When CaZrO3 [Cmcm] is calculated with r2SCAN, the d_NN(Zr–O) is 2.08 Å and the d_NN(Ca–O) is 2.31 Å.
We ran r2SCAN+U on Mn3SbO8 [P63mc] and found that its d_NN(Mn–O) is 1.90 Å and its d_NN(Sb–O) is 1.97 Å.
When BaTcBr6 [C2/m] is calculated with r2SCAN+rVV10, the d_NN(Tc–Br) is 2.50 Å and the d_NN(Ba–Br) is 3.46 Å.
We ran r2SCAN on Ag8GeS6 [Pna21] and found that its d_NN(Ge–S) is 2.21 Å and its d_NN(Ag–S) is 2.43 Å.
We ran r2SCAN+rVV10 on ordered Hg0.5Cd0.5S [P21/m] and found that its d_NN(Hg–S) is 2.45 Å and its d_NN(Cd–S) is 2.47 Å.
We ran r2SCAN on Sr2Ir3Al9 [Cmcm] and found that its d_NN(Ir–Al) is 2.56 Å and its d_NN(Sr–Al) is 3.12 Å.
When InZr4Se8 [R-3m] is calculated with r2SCAN+rVV10, the d_NN(Zr–Se) is 2.69 Å and the d_NN(In–Se) is 2.98 Å.
When Ca2Pt3CuSn4 [P-4m2] is calculated with r2SCAN, the d_NN(Pt–Sn) is 2.61 Å, the d_NN(Cu–Sn) is 2.64 Å and the d_NN(Ca–Sn) is 3.43 Å.
We ran r2SCAN+U on MnInMoF6 [P-31c] and found that its d_NN(Mo–F) is 2.07 Å, its d_NN(Mn–F) is 2.13 Å and its d_NN(In–F) is 2.74 Å.
When LiRaCuF6 [P312] is calculated with r2SCAN, the d_NN(Cu–F) is 1.89 Å, the d_NN(Li–F) is 2.03 Å and the d_NN(Ra–F) is 2.67 Å.
We ran r2SCAN+U+rVV10 on C10H16CoO10 [P-1] and found that its d_NN(H–O) is 0.98 Å, its d_NN(H–C) is 1.08 Å, its d_NN(C–O) is 1.25 Å and its d_NN(Co–O) is 2.06 Å.
When pyrochlore Tm2Mn2O7 is calculated with r2SCAN+U, the d_NN(Mn–O) is 1.91 Å and the d_NN(Tm–O) is 2.12 Å.
We ran r2SCAN on TiAl [Pnma] and found that its d_NN(Ti–Al) is 2.73 Å.
When GaNbO4 [P2/c] is calculated with r2SCAN, the d_NN(Nb–O) is 1.89 Å and the d_NN(Ga–O) is 1.94 Å.
When MnFe2B4 [Immm] is calculated with r2SCAN, the shortest B–B distance is 1.73 Å, the d_NN(Fe–B) is 2.10 Å and the d_NN(Mn–B) is 2.25 Å.
When Ca2BiSbO6 [P21/m] is calculated with r2SCAN, the d_NN(Sb–O) is 1.97 Å, the d_NN(Bi–O) is 2.22 Å and the d_NN(Ca–O) is 2.23 Å.
When Ir2Cu2Zn5 [P-1] is calculated with r2SCAN, the d_NN(Ir–Zn) is 2.57 Å and the d_NN(Cu–Zn) is 2.58 Å.
We ran r2SCAN+rVV10 on TlAc3O3 [C2/m] and found that its d_NN(Ac–O) is 2.39 Å and its shortest Tl–Tl distance is 3.50 Å.
We ran r2SCAN on EuTmCuS3 [Cmcm] and found that its d_NN(Cu–S) is 2.31 Å, its d_NN(Tm–S) is 2.70 Å and its d_NN(Eu–S) is 2.93 Å.
When SrPd2AlSn [P4/nmm] is calculated with r2SCAN, the d_NN(Pd–Al) is 2.55 Å, the d_NN(Pd–Sn) is 2.67 Å and the d_NN(Sr–Sn) is 3.43 Å.
When Gd3Am2O10 [C2/m] is calculated with r2SCAN, the d_NN(Am–O) is 2.18 Å and the d_NN(Gd–O) is 2.36 Å.
We ran r2SCAN on KZnBe2F8 [R-3] and found that its d_NN(Be–F) is 1.53 Å, its d_NN(Zn–F) is 1.96 Å and its d_NN(K–F) is 2.81 Å.
When CrB-type VB is calculated with r2SCAN, the shortest B–B distance is 1.79 Å and the d_NN(V–B) is 2.22 Å.
When Cu3Bi [P-3m1] is calculated with r2SCAN+rVV10, the shortest Cu–Cu distance is 2.41 Å and the d_NN(Cu–Bi) is 2.71 Å.